DFT results

When I-42d MgGeP2(110) covered by I-42d MgSiAs2(110) is calculated with r2SCAN+rVV10 (remark: not checked against measurements), the valence band offset ΔE_v (positive if lower in MgGeP2) is 0.31 eV and the conduction band offset ΔE_c (positive if lower in MgGeP2) is 0.07 eV.

We ran r2SCAN+rVV10 with HSE06 band edges on Pnma MoO3(100) on I-42d MgSiAs2(001) and found that its valence band offset ΔE_v (positive if lower in MgSiAs2) is -1.61 eV and its conduction band offset ΔE_c (positive if lower in MgSiAs2) is -0.17 eV.